Ba3NiTa2O9 [P-3m1] | B3LYP (remark: in its own antiferromagnetic order) | magnetic moment per atom 0.00 μ_B/atom
ZrFe3Co2 [Imm2] | r²SCAN+rVV10 | magnetic moment per atom 1.76 μ_B/atom
Ho2CdTe4 [Fd-3m] | r2SCAN meta-GGA (remark: 4f moments left out) | magnetic moment per atom 0.00 μ_B/atom
CoNb2O6 [C2/m] | r²SCAN+U | magnetic moment per atom 0.00 μ_B/atom
La4Ga3Sn [Pmm2] | r2SCAN meta-GGA | magnetic moment per atom 0.00 μ_B/atom
LiPrSb [Pnma] | r2SCAN meta-GGA (remark: 4f moments left out) | magnetic moment per atom 0.00 μ_B/atom
schafarzikite (FeSb2O4) | revTPSS (remark: in its own antiferromagnetic order) | magnetic moment per atom 0.00 μ_B/atom
Cs4Co3F10 [P-1] | r²SCAN+U | magnetic moment per atom 0.00 μ_B/atom
Li4Ni3Ti5O16 [Cm] | r²SCAN+U (remark: the magnetic order is undecided) | magnetic moment per atom 0.14 μ_B/atom
CrP4 [C2/c] | PBE+D3 | magnetic moment per atom 0.00 μ_B/atom
Fe5PdNi6 [Cmmm], ε_[100] = -3%, uniaxial | vdW-DF2 | magnetic moment per atom 1.36 μ_B/atom
CrGa2Se4 [P-3m1], at the lattice parameters of CrGa2S4 | HSE06 hybrid DFT | magnetic moment per atom 0.55 μ_B/atom